Q: What does r²SCAN+rVV10 give for CsLi<sub>3</sub>Np<sub>2</sub>S<sub>6</sub> in C2/m?
A: The electron effective mass m* is 11.00 m₀.

Task: estimate the PBEsol result for Zn2HgSe3 in P1.
Answer: electron effective mass m* 0.18 m₀

Q: What does r2SCAN give for BaSrZrSnO<sub>6</sub> in F-43m?
A: The electron effective mass m* is 0.49 m₀.

Task: estimate the PBEsol result for Ca2ZnAs2 in Cmc21.
Answer: electron effective mass m* 0.31 m₀

Q: What does rVV10 give for C<sub>26</sub>H<sub>16</sub>O<sub>2</sub> in P2<sub>1</sub>/c (+3% biaxial strain in the (010) plane)?
A: The electron effective mass m* is 1.99 m₀.

Task: estimate the PBEsol result for CsKPbF6 in P3m1.
Answer: electron effective mass m* 0.94 m₀

Task: estimate the r2SCAN result for FrCs<sub>3</sub>Br<sub>4</sub> in Cmmm.
Answer: electron effective mass m* 0.38 m₀

Task: estimate the r²SCAN+rVV10 result for SrGe2I6 in C2/m.
Answer: electron effective mass m* 0.47 m₀

Task: estimate the r²SCAN+rVV10 result for CsNpCl<sub>6</sub> in R-3m.
Answer: electron effective mass m* 30.00 m₀

Task: estimate the r2SCAN result for MgAl<sub>2</sub>GeN<sub>4</sub> in I-42m.
Answer: electron effective mass m* 0.33 m₀

Q: What does r2SCAN give for Mg<sub>3</sub>Zn<sub>3</sub>Se<sub>5</sub>Te in P3m1?
A: The electron effective mass m* is 0.18 m₀.

Q: What does r²SCAN+rVV10 give for C<sub>26</sub>H<sub>34</sub>N<sub>4</sub> in P-1 (at 1 GPa)?
A: The electron effective mass m* is 2.15 m₀.

Task: estimate the r2SCAN result for YTaO4 in Cmc21 (remark: doubtful).
Answer: electron effective mass m* 1.59 m₀

Task: estimate the r2SCAN result for ScCmSe<sub>3</sub> in Cmcm.
Answer: electron effective mass m* 0.62 m₀

Task: estimate the r²SCAN+rVV10 result for ZnIn<sub>2</sub>Te<sub>2</sub>S<sub>2</sub> in P1.
Answer: electron effective mass m* 0.17 m₀

Task: estimate the r²SCAN+rVV10 result for Cs<sub>2</sub>AcPuS<sub>4</sub> in P2/m.
Answer: electron effective mass m* 6.90 m₀

Q: What does r²SCAN+rVV10 give for K2Hg3Si2S8 in C2?
A: The electron effective mass m* is 0.47 m₀.

Task: estimate the r²SCAN+U result for Na<sub>2</sub>RaU<sub>2</sub>O<sub>7</sub> in I4/mmm.
Answer: electron effective mass m* 4.70 m₀

Q: What does r²SCAN+rVV10 give for Cs<sub>2</sub>NaGaP<sub>2</sub> in Ibam?
A: The electron effective mass m* is 0.64 m₀.

Task: estimate the GLLB-SC result for SeO<sub>2</sub>Cl<sub>2</sub> in Fdd2 (at 4 GPa).
Answer: electron effective mass m* 0.70 m₀

Q: What does r²SCAN+rVV10 give for CsBi<sub>2</sub>CuS<sub>4</sub> in Cmc2<sub>1</sub>?
A: The electron effective mass m* is 0.33 m₀.

Task: estimate the r²SCAN+rVV10 result for Ca<sub>3</sub>BiP in Pm-3m.
Answer: electron effective mass m* 0.10 m₀

Task: estimate the r2SCAN result for BaMg2Al2N4 in Cm.
Answer: electron effective mass m* 0.67 m₀

Q: What does PBEsol give for RbInBr<sub>2</sub> in C2/c?
A: The electron effective mass m* is 0.57 m₀.